Computed values

We ran DFT (r2SCAN) on Ba2EuPtO6 [Fm-3m] and found that its unit-cell volume (Z = 4) is 600.0 Å³.
When AgNSm3 [Pm-3m] is calculated with DFT (r2SCAN), the unit-cell volume is 117.9 Å³, the number of atoms in the cell is 5 and the volume per atom is 23.58 Å³.